Simulation summary

Sn<sub>2</sub>Si<sub>3</sub>CGe<sub>4</sub> (R3m, No. 160); PET-OMAD-S (machine-learned potential); volume of the conventional unit cell (hexagonal axes) 645.8 Å³; number of atoms in the cell 30; volume per atom 21.53 Å³
Ba<sub>3</sub>PbO<sub>4</sub> (Cmmm, No. 65); MACE-MPA-0 (machine-learned potential); volume of the conventional unit cell (Z = 2) 335.9 Å³
Mn<sub>2</sub>RhCu<sub>4</sub> (Cmmm, No. 65); r2SCAN; volume of the conventional unit cell (Z = 4) 352.2 Å³
HfZr<sub>3</sub>O<sub>8</sub> (I-42m, No. 121); MACE-MPA-0 (machine-learned potential); volume of the conventional unit cell (24 atoms) 279.8 Å³
antiperovskite Mn<sub>4</sub>N (Pm-3m, No. 221); r2SCAN; volume of the conventional unit cell 62.70 Å³; number of formula units Z 1
CrCl2 (Pnnm); vdW-DF-cx; volume of the conventional unit cell 130.4 Å³; number of formula units Z 2; volume per atom 21.74 Å³
1T-TiSe2 (P-3m1); LDA; volume of the conventional unit cell 59.37 Å³; number of formula units Z 1
BeHg<sub>3</sub>Te<sub>4</sub> (P-4m2, No. 115); PBEsol; volume of the conventional unit cell (Z = 1) 248.9 Å³